* Pd4GeSi3 [R3]: MACE-MPA-0 (machine-learned potential) volume of the conventional unit cell (hexagonal axes) 349.6 Å³, number of formula units Z 3, volume per atom 14.57 Å³
* monoclinic Fe2Ba2CuN3 [#15]: DFT-PBEsol volume of the conventional unit cell 515.7 Å³, number of formula units Z 4
* tetragonal CuYBN [#129]: DFT-r2SCAN volume of the conventional unit cell 94.16 Å³, number of atoms in the cell 8
* hexagonal SnAg3 [#194]: SevenNet-0 (machine-learned potential) volume of the conventional unit cell 157.0 Å³, number of formula units Z 2
* monoclinic Co2CuFeLa4Ge8 [#8]: DFT-r2SCAN volume of the conventional unit cell 623.2 Å³, number of atoms in the cell 32
* hexagonal Ni6MnSb [#187]: DFT-r2SCAN volume of the conventional unit cell 95.68 Å³, number of formula units Z 1
* cubic PtZrGe [#216]: SevenNet-0 (machine-learned potential) volume of the conventional unit cell (Z = 4) 239.5 Å³, volume per atom 19.96 Å³
* LiNbO3-type lithium metatantalate: PET-MAD-S 1.6 (machine-learned potential) volume of the conventional unit cell (hexagonal axes, Z = 6) 314.2 Å³
* rhombohedral Ti4C3 [#166]: DFT-r2SCAN volume of the conventional unit cell (hexagonal axes) 242.1 Å³, number of formula units Z 3
* triclinic NiK4P2S8 [#2]: MACE-MPA-0+D3(BJ) (machine-learned potential) volume of the conventional unit cell 368.8 Å³, number of formula units Z 1
* cubic CuCo7 [#225]: DFT (LDA) volume of the conventional unit cell 326.9 Å³, number of formula units Z 4
* trigonal NbV2C3 [#164]: r2SCAN+D3(BJ) volume of the conventional unit cell 57.61 Å³, number of atoms in the cell 6